Simulation summary

## Ba2TiOF6(0 1 0) surface (Cc), F termination above BaF, from the bulk band edges
HSE06 hybrid DFT results
surface EA: 2.72 eV

## Tl3B3S10(1 0 1) surface (P-1), Tl termination above 2 Tl, from the bulk band edges
HSE06 hybrid DFT results
surface EA: 2.74 eV

## open-framework Si (Si24), (0 1 0) face, a half layer of Si termination above Si and Si, from the bulk band edges
r2SCAN meta-GGA results
surface EA: 3.92 eV
experimental value: Si (cubic, Fd-3m): surface electron affinity = 4.05 eV

## AgScS2(10-12) surface (P-3m1), S termination above AgSc, from the bulk band edges
HSE06 hybrid DFT results
surface EA: 4.16 eV

## PbZnSe2 (P63mc), freestanding sheet, 1-layer
r²SCAN+rVV10 results
remark: doubtful
surface EA: 2.47 eV

## W4MoS6Te4 (Cm), freestanding sheet, 1-layer
HISS+SOC results
remark: doubtful
surface EA: 3.43 eV

## Ba2Cu2HfSe5(3 1 -1) surface (C2/m), Cu termination above Ba, from the bulk band edges
r²SCAN+rVV10 results
surface EA: 3.56 eV

## Bi2Ti2O7(1 1 0) surface (C2/m), d_slab = 11.2 Å
HSE06 hybrid DFT results
surface EA: 3.41 eV

## Ag4TeO5(0 0 1) surface (I4/m), d_slab = 3.9 Å
r2SCAN meta-GGA results
surface EA: 5.26 eV

## cubic SrHfO3(2 1 0) surface (Pm-3m), SrO termination above HfO2, from the bulk band edges
HSE06 hybrid DFT results
surface EA: -0.36 eV

## Tl2HfSe3(1 0 0) surface (P21/m), Tl termination above Se, from the bulk band edges
r²SCAN+rVV10 results
surface EA: 3.05 eV

## epsilon-GaTe(0001) surface, Te termination above Ga, from the bulk band edges
HSE06 hybrid DFT results
surface EA: 3.76 eV

## Ag2AlBSe4(1 1 0) surface (I-4), Se termination above AgAl, from the bulk band edges
r2SCAN meta-GGA results
surface EA: 3.91 eV

## K2HgCl4·H2O(0 0 1) surface (Pbam), HgO termination above 2 Cl, from the bulk band edges
HSE06 hybrid DFT results
surface EA: 4.14 eV

## LaInO3 (P63cm), (10-10) surface, ending in O over LaInO, O and LaInO3, from the bulk band edges
HSE06 hybrid DFT results
surface EA: 2.44 eV

## BaSi6N8(1 1 0) surface (Imm2), a half layer of Ba termination above N, from the bulk band edges
r2SCAN meta-GGA results
surface EA: 0.34 eV

## Mg2(BO3)F(1 1 0) surface (Pnma), a half layer of O termination above B, from the bulk band edges
r2SCAN meta-GGA results
surface EA: 1.00 eV

## Ba2LaMoO6 (C2/m), (11-1) surface, ending in O over Ba, from the bulk band edges
r²SCAN+U results
surface EA: 1.41 eV

## Ge3TeSe2(10-10) surface (P3m1), a half layer of GeSe termination above GeTe, from the bulk band edges
r²SCAN+rVV10 results
surface EA: 4.26 eV

## Mn2HfWO8(0 1 0) surface (Cmmm), d_slab = 3.5 Å
HSEsol results
remark: not the ground state
surface EA: 5.49 eV

## Ti2Pd2InBi(2 1 1) surface (I-42d), Pd termination above TiBi and Pd, from the bulk band edges
HSE06 hybrid DFT results
surface EA: 3.84 eV

## monoclinic TbO(OH), (1 0 -1) face, H termination above O, from the bulk band edges
HSE06 hybrid DFT results
remark: 4f levels left out
surface EA: 0.78 eV

## Ba3Zn6Si4TeO20 (C2/m), (100) surface, ending in 3 O over BaZn2Te, from the bulk band edges
HSE06 hybrid DFT results
surface EA: 2.85 eV

## Cu3NbTe3Se(10-11) surface (R3m), a half layer of Cu termination above Te, from the bulk band edges
r²SCAN+rVV10 results
surface EA: 3.52 eV